## PdCuAuZn intermetallic (space group No. 216), 197Au nuclear gamma resonance (NGR) spectrum
r2SCAN results
ΔE<sub>Q</sub>(Au): 0.00 mm/s